| Compound | Symmetry | System | Functional | Remark | Result |
|---|---|---|---|---|---|
| Cu2GaBS4 | I-4, no. 82 | mobile holes (h⁺) | HSE06+SOC | - | Seebeck coefficient at 300 K (doping 1e+18 per cm³) 597 μV/K; Seebeck coefficient at 300 K (doping 1e+19 per cm³) 401 μV/K; Seebeck coefficient at 300 K (doping 1e+20 per cm³) 222 μV/K; Seebeck coefficient at 300 K (doping 1e+21 per cm³) 98 μV/K |
| Bi6GeSe10 | R-3m, no. 166 | n-type carriers | HSE06+SOC | - | Seebeck coefficient at 300 K (doping 1e+18 per cm³) -240 μV/K; Seebeck coefficient at 300 K (doping 1e+19 per cm³) -89 μV/K; Seebeck coefficient at 300 K (doping 1e+20 per cm³) -38 μV/K |
| MgSiAsP | I212121, no. 24 | n-type carriers | r²SCAN+SOC | - | Seebeck coefficient at 300 K (doping 1e+18 per cm³) -360 μV/K; Seebeck coefficient at 300 K (doping 1e+19 per cm³) -175 μV/K; Seebeck coefficient at 300 K (doping 1e+20 per cm³) -72 μV/K |
| ZnC2O4N4H6 | Pc | holes | HSE06+SOC | - | Seebeck coefficient at 300 K (doping 1e+18 per cm³) 648 μV/K; Seebeck coefficient at 300 K (doping 1e+19 per cm³) 451 μV/K; Seebeck coefficient at 300 K (doping 1e+20 per cm³) 266 μV/K; Seebeck coefficient at 300 K (doping 1e+21 per cm³) 130 μV/K |
| Ca2GaAlO5 | Ima2, no. 46 | n-type carriers | r²SCAN+SOC | - | Seebeck coefficient at 300 K (doping 1e+18 per cm³) -393 μV/K; Seebeck coefficient at 300 K (doping 1e+19 per cm³) -204 μV/K; Seebeck coefficient at 300 K (doping 1e+20 per cm³) -64 μV/K |
| LuN | Fm-3m | holes | r²SCAN+SOC | The undoped crystal's own electrons and holes change the coefficient by 10 μV/K or more up to 10¹⁹ per cm³ at 300 K, up to 10²⁰ at 600 K and up to 10²⁰ at 900 K, and the second set's often at heavier doping and lower temperature too. Those values, of which some even have their sign reversed, hang on the gap, and on giving electrons and holes the same relaxation time. r2SCAN usually makes a gap too narrow | Seebeck coefficient at 300 K (doping 1e+18 per cm³) 82 μV/K; Seebeck coefficient at 300 K (doping 1e+19 per cm³) 293 μV/K; Seebeck coefficient at 300 K (doping 1e+20 per cm³) 129 μV/K; Seebeck coefficient at 300 K (doping 1e+21 per cm³) 35 μV/K |
| TlScMo2O8 | P-3m1, no. 164 | n-type carriers | r²SCAN+SOC | - | Seebeck coefficient at 300 K (doping 1e+18 per cm³) -644 μV/K; Seebeck coefficient at 300 K (doping 1e+19 per cm³) -446 μV/K; Seebeck coefficient at 300 K (doping 1e+20 per cm³) -253 μV/K; Seebeck coefficient at 300 K (doping 1e+21 per cm³) -77 μV/K |
| BaTa2O6 | Pbam, no. 55 | mobile holes (h⁺) | HSE06+SOC | - | Seebeck coefficient at 300 K (doping 1e+18 per cm³) 649 μV/K; Seebeck coefficient at 300 K (doping 1e+19 per cm³) 452 μV/K; Seebeck coefficient at 300 K (doping 1e+20 per cm³) 265 μV/K; Seebeck coefficient at 300 K (doping 1e+21 per cm³) 108 μV/K |
| Ca5ZnO6 | C2/m, no. 12 | mobile holes (h⁺) | HSE06+SOC | - | Seebeck coefficient at 300 K (doping 1e+18 per cm³) 776 μV/K; Seebeck coefficient at 300 K (doping 1e+19 per cm³) 578 μV/K; Seebeck coefficient at 300 K (doping 1e+20 per cm³) 383 μV/K; Seebeck coefficient at 300 K (doping 1e+21 per cm³) 207 μV/K |
| Aurivillius-phase CaBi2Ta2O9 | Cmc21, no. 36 | n-type carriers | r²SCAN+SOC | - | Seebeck coefficient at 300 K (doping 1e+18 per cm³) -535 μV/K; Seebeck coefficient at 300 K (doping 1e+19 per cm³) -338 μV/K; Seebeck coefficient at 300 K (doping 1e+20 per cm³) -149 μV/K; Seebeck coefficient at 300 K (doping 1e+21 per cm³) -56 μV/K |
| Ca2SiS4 | Pnma | electrons | HSE06+SOC | - | Seebeck coefficient at 300 K (doping 1e+18 per cm³) -571 μV/K; Seebeck coefficient at 300 K (doping 1e+19 per cm³) -373 μV/K; Seebeck coefficient at 300 K (doping 1e+20 per cm³) -179 μV/K; Seebeck coefficient at 300 K (doping 1e+21 per cm³) -37 μV/K |
| orthorhombic KSCN | - | mobile holes (h⁺) | r²SCAN+SOC | - | Seebeck coefficient at 300 K (doping 1e+18 per cm³) 633 μV/K; Seebeck coefficient at 300 K (doping 1e+19 per cm³) 435 μV/K; Seebeck coefficient at 300 K (doping 1e+20 per cm³) 242 μV/K; Seebeck coefficient at 300 K (doping 1e+21 per cm³) 79 μV/K |
| AgInSeS | Cc, no. 9 | mobile holes (h⁺) | HSE06+SOC | - | Seebeck coefficient at 300 K (doping 1e+18 per cm³) 453 μV/K; Seebeck coefficient at 300 K (doping 1e+19 per cm³) 267 μV/K; Seebeck coefficient at 300 K (doping 1e+20 per cm³) 132 μV/K; Seebeck coefficient at 300 K (doping 1e+21 per cm³) 60 μV/K |
| BaSrMgP2 | Cmc21, no. 36 | mobile holes (h⁺) | HSE06+SOC | - | Seebeck coefficient at 300 K (doping 1e+18 per cm³) 483 μV/K; Seebeck coefficient at 300 K (doping 1e+19 per cm³) 290 μV/K; Seebeck coefficient at 300 K (doping 1e+20 per cm³) 133 μV/K; Seebeck coefficient at 300 K (doping 1e+21 per cm³) 55 μV/K |
| SnTaF7 | P21/m, no. 11 | n-type carriers | r²SCAN+SOC | The electrons are so heavy that they may hop rather than move in bands, which the calculation assumes | Seebeck coefficient at 300 K (doping 1e+18 per cm³) -678 μV/K; Seebeck coefficient at 300 K (doping 1e+19 per cm³) -481 μV/K; Seebeck coefficient at 300 K (doping 1e+20 per cm³) -287 μV/K; Seebeck coefficient at 300 K (doping 1e+21 per cm³) -120 μV/K |
| PtSnSe4 | P2/m, no. 10 | mobile holes (h⁺) | r²SCAN+SOC | The undoped crystal's own electrons and holes change the coefficient by 10 μV/K or more up to 10¹⁸ per cm³ at 600 K and up to 10¹⁹ at 900 K, and the second set's often at heavier doping and lower temperature too. Those values hang on the gap, and on giving electrons and holes the same relaxation time. r2SCAN usually makes a gap too narrow. HSE06 gives these bands a gap of 0.86 eV | Seebeck coefficient at 300 K (doping 1e+18 per cm³) 446 μV/K; Seebeck coefficient at 300 K (doping 1e+19 per cm³) 252 μV/K; Seebeck coefficient at 300 K (doping 1e+20 per cm³) 94 μV/K; Seebeck coefficient at 300 K (doping 1e+21 per cm³) 25 μV/K |